Calculated properties

LiSrPo₃ (Cmcm), wavelength: 633, thickness: 10 by DFT-PBEsol => 633 nm reflectivity contrast between light polarizations 52 points
Li2Pt2B (P4/mbm), wavelength: 633, thickness: 10 by DFT-PBEsol => 633 nm reflectivity contrast between light polarizations 31 points